Computed values

With r2SCAN meta-GGA, we obtain for YInSn (Cmcm) a NN Sn–Sn separation of 3.11 angstrom, a NN In–In separation of 3.12 angstrom and a shortest Y–Sn distance of 3.14 angstrom.

With r2SCAN meta-GGA, we obtain for yttrium copper fluoride (YCuF$_6$) (R$\bar{3}$) a one-dimensional rms displacement of Y atoms at 0 K of 0.040 angstrom, a one-dimensional rms displacement of Cu atoms at 0 K of 0.039 angstrom and a one-dimensional rms displacement of F atoms at 0 K of 0.067 angstrom.

Calculations on glassy Al–Zr–O–N (39.9 at.% Al, 3.9 at.% Zr, 33.1 at.% O and 23 at.% N) with r2SCAN+rVV10 (remark: a learned potential made the glass) yield a Cahill-Pohl minimum thermal conductivity at 300 K of 1.5 W/(m K), a Cahill-Pohl minimum thermal conductivity at high temperature of 2.0 W/(m K), a longitudinal speed of sound of 8.55 km s⁻¹ and a v$_T$ of 4.66 km s⁻¹.

With r2SCAN meta-GGA, we obtain for MnRuRhSb (F-43m) a plasma frequency of 4.05 eV, a v$_F$,rms of 5.08 ×10⁵ m/s, a ρλ of 18.2 ×10⁻¹⁶ Ω m² and a spin polarisation of the current of 92 %.

With HSE06 hybrid DFT, we obtain for the Nb-Fe-In compound Nb$_3$Fe$_8$In (P3m1) a theoretical bandgap of 0.00 eV.

Calculations on PbSn$_2$GeBr$_8$ (P2/m) with r2SCAN+rVV10 yield a theoretical bandgap of 1.73 eV.

With DFT (PBEsol), we obtain for the Pd-Pt-Cu compound PdPt$_5$Cu$_2$ (I4/mmm) a theoretical bandgap of 0.00 eV.

Calculations on the Hf-Mo-Co compound Hf$_2$MoCo (Fm$\bar{3}$m) with r2SCAN meta-GGA yield an atomic volume of 16.9 Å3/atom.